DFT results

Task: estimate the r2SCAN+rVV10 result for the W(110)/LiTaO3(11−20) interface (remark: this method failed a lab check: a work of adhesion's change between two substrates).
Answer: equilibrium contact angle 117 °

Q: What does r2SCAN+rVV10 give for the In(101)/rock salt-structured TaN(001) interface?
A: The equilibrium contact angle is 0 ° and the interface spacing is 2.72 Å.